Formula & Symmetry & Case & Method & Remark & Result & expt. \\
\hline
mercuric fluoride & Pnma, No. 62 & - & TM & - & enthalpy of formation -1.58 eV/atom & HgF2 (Fm-3m): formation enthalpy -405 kJ/mol (298 K) \\
WMoRu2 & I4/mmm & - & PBEsol & - & lowest zone-centre optic mode frequency (negative when imaginary) 130.0 cm^-1; phonon resistivity ρ$_{ph}$ perpendicular to c at room temperature 12.59 μΩ-cm; c-axis resistivity due to electron-phonon scattering at room temperature 15.07 μΩ-cm; e-ph coupling constant 0.911; electronic mean free path ℓ at room temperature 4.121 nm & - \\
CaIn$_2$Te$_4$ & Cccm, No. 66 & - & r2SCAN and r2SCAN+rVV10 & - & ε$_s$ 16.3 & - \\
Ba2PbTe3 & P-3m1 & +2% biaxial strain in the (0001) plane, other dimensions held & PET-MAD-S 1.6 (machine-learned potential) & - & strain energy E$_s$ 7.069 meV atom⁻¹; average in-plane stress (tensile positive) 1.338 GPa & - \\
BaNb$_8$O$_{14}$ & Pbam, No. 55 & - & r2SCAN with spin–orbit coupling & - & magnitude of the valence-band spin splitting 0.00 meV; valence-band spin-splitting coefficient α 0.00 eV Å; conduction-electron spin splitting 0.00 meV; spin-splitting coefficient α$_{CB}$ 0.00 eV Å & - \\
4H SiC(10-10) with a W$_2$C(010) overlayer & - & - & r2SCAN+rVV10 & this method failed a lab check: work of separation & work per unit area to separate the interface into two free surfaces 3.82 J m-2 & - \\
half-Heusler RuSbZr & - & - & r²SCAN & - & number of electrons in occupied 4d states per Zr atom 2.9; centre of gravity of the occupied Zr 4d states with respect to the Fermi energy -1.80 eV; number of electrons in occupied 4d states per Ru atom 7.6; centre of gravity of the occupied Ru 4d states with respect to the Fermi energy -1.84 eV; number of electrons in occupied 5s states per Sb atom 1.5; centre of gravity of the occupied Sb 5s states with respect to the Fermi energy -9.70 eV & - \\
C$_3$Hf$_2$Mo & P-3m1, No. 164 & - & r²SCAN & - & magnitude of the Mo quadrupole coupling constant 3.85 MHz; highest nuclear quadrupole resonance frequency of molybdenum 1.16 MHz & - \\